DFT results

| Crystal | Symmetry | System | Functional | Sommerfeld coefficient [mJ/(mol K²)] |
|---|---|---|---|---|
| LuCoIrGe2 | I-4m2 | -1.5% (001) biaxial strain | PBEsol+DMFT | 5.185 |